DFT results

compound; symmetry; case; theory; remark; result
triclinic C13H13N4O7P; #2; -; r²SCAN+rVV10; -; "phosphorus electric field gradient (Vzz) -5.35 ×10²¹ V/m²; electric field gradient asymmetry η at the phosphorus nucleus 0.20"
tetragonal NiPtAuZn; #123; treated as non-magnetic; PBEsol+SOC; doubtful: it includes the strain energy of another functional's geometry; ΔE relative to the ferromagnetic (FM) start -4.03 meV per Ni atom